DFT results

crystal, space group, theory, elastic shear modulus [GPa], modulus of elasticity [GPa]
TiNbFe4, "P-3m1, No. 164", DFT-PBEsol, 103, 267